Computed values

[r2SCAN meta-GGA] Pb3Zn3(TeO6)(PO4)2 [P321]: isochoric heat capacity (50 K) = 120 J/(mol K), isochoric heat capacity (100 K) = 223 J/(mol K), isochoric heat capacity (200 K) = 347 J/(mol K), isochoric heat capacity (298 K) = 423 J/(mol K), isochoric heat capacity (600 K) = 520 J/(mol K), isochoric heat capacity (1000 K) = 552 J/(mol K)
[PBEsol+DMFT] tetragonal O6Pb2RuTa [No. 123]: electronic heat capacity coefficient γ = 25.29 mJ/(mol K²)
[r2SCAN meta-GGA] orthorhombic AlPdPt [No. 62]: energy above hull = 19 meV/atom, cohesive energy = 5.34 eV/atom, states at Fermi level = 0.32 per eV per atom, unenhanced Sommerfeld coefficient = 2.28 mJ/(mol K²), density = 12.58 g/cm³, formation energy with spin-orbit coupling = -0.858 eV/atom
[r2SCAN meta-GGA] monoclinic O6Sr2TaTm [No. 14]: isochoric heat capacity (50 K) = 44 J/(mol K), isochoric heat capacity (100 K) = 104 J/(mol K), isochoric heat capacity (200 K) = 172 J/(mol K), isochoric heat capacity (298 K) = 204 J/(mol K), isochoric heat capacity (600 K) = 235 J/(mol K), isochoric heat capacity (1000 K) = 244 J/(mol K)
[r²SCAN+rVV10] hexagonal AcCl3 [No. 176]: isochoric heat capacity (50 K) = 32.4 J/(mol K), isochoric heat capacity (100 K) = 68.0 J/(mol K), isochoric heat capacity (200 K) = 90.0 J/(mol K), isochoric heat capacity (298 K) = 95.2 J/(mol K), isochoric heat capacity (600 K) = 98.4 J/(mol K), isochoric heat capacity (1000 K) = 99.2 J/(mol K)
[PBEsol+DMFT] Nb6ReAl [Pm-3]: electronic heat capacity coefficient γ = 12.312 mJ/(mol K²)
[r2SCAN meta-GGA] cubic OSnTi3 [No. 221]: energy above hull = 92 meV/atom, cohesive energy = 5.30 eV/atom, states at Fermi level = 0.74 per eV per atom, unenhanced Sommerfeld coefficient = 8.75 mJ/(mol K²), density = 6.21 g/cm³, formation energy with spin-orbit coupling = -1.274 eV/atom
[r²SCAN+U] Mn2SnO4 [Imma]: isochoric heat capacity (50 K) = 19.6 J/(mol K), isochoric heat capacity (100 K) = 56.0 J/(mol K), isochoric heat capacity (200 K) = 111.3 J/(mol K), isochoric heat capacity (298 K) = 138.6 J/(mol K), isochoric heat capacity (600 K) = 163.8 J/(mol K), isochoric heat capacity (1000 K) = 170.8 J/(mol K)
[r²SCAN+rVV10] amorphous 68HfO2·32SiO2 (remark: a learned potential made the glass): vibrational entropy at 300 K = 2.23 k_B per atom, zero-point energy = 79.1 meV/atom
[r2SCAN meta-GGA] orthorhombic Au9Ca3Pd2 [No. 71]: energy above hull = 26 meV/atom, cohesive energy = 3.78 eV/atom, states at Fermi level = 0.34 per eV per atom, unenhanced Sommerfeld coefficient = 11.1 mJ/(mol K²), density = 12.23 g/cm³, formation energy with spin-orbit coupling = -0.554 eV/atom
[r2SCAN meta-GGA] tetragonal N6Ta2Y3 [No. 139]: energy above hull = 115 meV/atom, cohesive energy = 6.78 eV/atom, states at Fermi level = 0.11 per eV per atom, unenhanced Sommerfeld coefficient = 2.8 mJ/(mol K²), density = 7.84 g/cm³, formation energy with spin-orbit coupling = -1.594 eV/atom
[r2SCAN meta-GGA] tetragonal CoRhSi4 [No. 123]: mean linear thermal expansion coefficient at 300 K = 8.446 10⁻⁶/K, mean Grüneisen parameter at 300 K = 1.836, heat capacity at constant pressure at 300 K = 131.04 J/(mol K), entropy at 298.15 K = 134.58 J/(mol K)
[r²SCAN+rVV10] BaIn(BF4)F2 [P1]: vibrational entropy (50 K) = 45.0 J/(mol K), vibrational entropy (100 K) = 106.2 J/(mol K), vibrational entropy (200 K) = 199.8 J/(mol K), vibrational entropy (298 K) = 266.4 J/(mol K), vibrational entropy (600 K) = 402.3 J/(mol K), vibrational entropy (1000 K) = 510.3 J/(mol K)
[DFT (PBEsol)] hexagonal TeTi [No. 187]: lowest optical phonon at the zone centre (negative if imaginary) = 247.0 cm⁻¹, mean linear thermal expansion coefficient at 300 K = 10.12 10⁻⁶/K, thermal expansion coefficient across the c axis at 300 K = 10.47 10⁻⁶/K, thermal expansion coefficient along the c axis at 300 K = 9.402 10⁻⁶/K, mean Grüneisen parameter at 300 K = 1.553, heat capacity at constant pressure at 300 K = 47.70 J/(mol K)
[r2SCAN meta-GGA] orthorhombic Al2Ga3La2 [No. 63]: energy above hull = 91 meV/atom, cohesive energy = 3.96 eV/atom, states at Fermi level = 0.40 per eV per atom, unenhanced Sommerfeld coefficient = 6.58 mJ/(mol K²), density = 5.68 g/cm³
[r2SCAN meta-GGA] tetragonal PuSn2 [No. 141]: energy above hull = 10 meV/atom, cohesive energy = 3.74 eV/atom, states at Fermi level = 0.95 per eV per atom, unenhanced Sommerfeld coefficient = 6.69 mJ/(mol K²), density = 10.16 g/cm³, formation energy with spin-orbit coupling = -0.467 eV/atom
[r²SCAN, quasi-harmonic to first order, at constant pressure, with the electrons' part, if any] tetragonal Ga8NiSc2 [No. 123]: heat capacity at constant pressure at 300 K by r2SCAN = 271 J/(mol K)
[PBEsol+DMFT] Mo2Sn3Te10 [C2/m]: electronic heat capacity coefficient γ = 25.76 mJ/(mol K²)
[PBEsol+DMFT] hexagonal Ag3CuTi2 [No. 187]: electronic heat capacity coefficient γ = 13.704 mJ/(mol K²)
[r2SCAN meta-GGA] orthorhombic Gd5Si4 [No. 62]: energy above hull = 0.0 meV/atom, cohesive energy = 5.13 eV/atom, states at Fermi level = 0.35 per eV per atom, unenhanced Sommerfeld coefficient = 7.29 mJ/(mol K²), density = 6.91 g/cm³; vs lab value: density = 7.062 g/cm³ (X-ray)
[r2SCAN meta-GGA] orthorhombic Cu3SiSr [No. 74]: energy above hull = 63 meV/atom, cohesive energy = 3.82 eV/atom, states at Fermi level = 0.32 per eV per atom, unenhanced Sommerfeld coefficient = 3.75 mJ/(mol K²), density = 5.65 g/cm³
[PBEsol+DMFT] Hf2V2N3 [I4/mmm]: electronic heat capacity coefficient γ = 15.211 mJ/(mol K²)
[PBEsol+DMFT] tetragonal FeGa2Pt [No. 123], keeping the FeNiGa2 lattice: electronic heat capacity coefficient γ = 5.052 mJ/(mol K²)
[r2SCAN meta-GGA] tetragonal LaOPZn [No. 129]: vibrational entropy (50 K) = 10.8 J/(mol K), vibrational entropy (100 K) = 36.0 J/(mol K), vibrational entropy (200 K) = 82.0 J/(mol K), vibrational entropy (298 K) = 115.6 J/(mol K), vibrational entropy (600 K) = 181.2 J/(mol K), vibrational entropy (1000 K) = 231.2 J/(mol K)
[r2SCAN meta-GGA] tetragonal BaMgPt2Zn [No. 119]: energy above hull = 33 meV/atom, cohesive energy = 4.09 eV/atom, states at Fermi level = 0.33 per eV per atom, unenhanced Sommerfeld coefficient = 3.85 mJ/(mol K²), density = 9.47 g/cm³, formation energy with spin-orbit coupling = -0.733 eV/atom
[r2SCAN meta-GGA] orthorhombic AlNbNi [No. 38]: energy above hull = 32 meV/atom, cohesive energy = 5.36 eV/atom, states at Fermi level = 0.76 per eV per atom, unenhanced Sommerfeld coefficient = 5.37 mJ/(mol K²), density = 7.02 g/cm³
[r2SCAN meta-GGA] triclinic BNdO3: isochoric heat capacity (50 K) = 14.0 J/(mol K), isochoric heat capacity (100 K) = 37.0 J/(mol K), isochoric heat capacity (200 K) = 66.0 J/(mol K), isochoric heat capacity (298 K) = 82.5 J/(mol K), isochoric heat capacity (600 K) = 107.0 J/(mol K), isochoric heat capacity (1000 K) = 117.0 J/(mol K)
[r2SCAN meta-GGA] rhombohedral Li5Sn2 [No. 166]: energy above hull = 0.0 meV/atom, cohesive energy = 2.49 eV/atom, states at Fermi level = 0.15 per eV per atom, unenhanced Sommerfeld coefficient = 2.52 mJ/(mol K²), density = 3.58 g/cm³, formation energy with spin-orbit coupling = -0.437 eV/atom; vs lab value: density = 3.54 g/cm³ (rhombohedral, from lattice constants), formation enthalpy = -282 kJ/mol (δ)
[PBEsol+DMFT] tetragonal Al4Fe5Si [No. 123]: electronic heat capacity coefficient γ = 46.20 mJ/(mol K²)
[PBEsol+DMFT] monoclinic CoCu10Pt [No. 12]: electronic heat capacity coefficient γ = 52.49 mJ/(mol K²)
[PBEsol+DMFT] hexagonal CInTi2 [No. 194], (10-10) biaxial strain, ε = +1.2%: electronic heat capacity coefficient γ = 3.060 mJ/(mol K²)
[r2SCAN meta-GGA] Ca3Zn2Si4 [C2/m]: energy above hull = 6 meV/atom, cohesive energy = 3.61 eV/atom, states at Fermi level = 0.23 per eV per atom, unenhanced Sommerfeld coefficient = 4.95 mJ/(mol K²), density = 3.21 g/cm³